First-principles data

| Formula | Symmetry | Method | Result |
|---|---|---|---|
| orthorhombic EuCuCmTe3 | Cmcm | r²SCAN+rVV10 | per-atom curium 5f orbital population (occupied states) 7.2; mean energy of filled Cm 5f states referenced to the top of the valence band -4.13 eV; tellurium 5s occupation number per atom 1.7; mean energy of the filled tellurium 5s states measured from the valence band edge -11.68 eV; tellurium 5p occupation number per atom 4.5; mean energy of the filled tellurium 5p states measured from the valence band edge -3.27 eV |
| orthorhombic CaAg2NiF6 | Pmmn | r²SCAN+U | silver 4d occupation number per atom 10; mean energy of the filled silver 4d states measured from the valence band edge -0.65 eV; nickel 3d occupation number per atom 8.1; mean energy of the filled nickel 3d states measured from the valence band edge -1.54 eV; fluorine 2p occupation number per atom 5.7; mean energy of the filled fluorine 2p states measured from the valence band edge -3.01 eV |
| cubic BaSr3Ni | Pm-3m | r2SCAN | barium 5p occupation number per atom 6.0; normalized first moment of the occupied Ba 5p projected density of states about E_F -14.93 eV; nickel 3d occupation number per atom 9.2; normalized first moment of the occupied Ni 3d projected density of states about E_F -1.30 eV |
| tetragonal RhZn4 | I4/m | r2SCAN | rhodium 4d occupation number per atom 8.9; normalized first moment of the occupied Rh 4d projected density of states about E_F -2.30 eV; zinc 3d occupation number per atom 10; normalized first moment of the occupied Zn 3d projected density of states about E_F -7.54 eV |
| cubic Fr2RbCuF6 | Fm-3m | r2SCAN | rubidium 4p occupation number per atom 6.0; mean energy of the filled rubidium 4p states measured from the valence band edge -7.71 eV; copper 3d occupation number per atom 8.7; mean energy of the filled copper 3d states measured from the valence band edge -2.93 eV; fluorine 2p occupation number per atom 5.7; mean energy of the filled fluorine 2p states measured from the valence band edge -1.50 eV |
| trigonal RbLiPaBr6 | P-31c | r²SCAN+rVV10 | rubidium 4p occupation number per atom 6.0; mean energy of the filled rubidium 4p states measured from the valence band edge -11.15 eV; protactinium 6d occupation number per atom 2.2; protactinium 5f occupation number per atom 1.8; mean energy of the filled protactinium 5f states measured from the valence band edge -1.30 eV; bromine 4p occupation number per atom 5.4 |
| tetragonal Mg3Pt4Ga | I4/mmm | r2SCAN | platinum 5d occupation number per atom 9.3; normalized first moment of the occupied Pt 5d projected density of states about E_F -3.61 eV; gallium 4s occupation number per atom 1.3; normalized first moment of the occupied Ga 4s projected density of states about E_F -7.47 eV; gallium 4p occupation number per atom 2.6; normalized first moment of the occupied Ga 4p projected density of states about E_F -4.50 eV |
| cubic Fr2TlScF6 | Fm-3m | r2SCAN | fluorine 2p occupation number per atom 5.7; mean energy of the filled fluorine 2p states measured from the valence band edge -2.41 eV |